First-principles data

| Compound | Space group | Method | Unit-cell volume [Å³] | Number of formula units Z | Volume per atom [Å³] |
|---|---|---|---|---|---|
| Hf3Zr3O10Se2 | Pc | r²SCAN+rVV10 | 447.1 | 2 | 12.42 |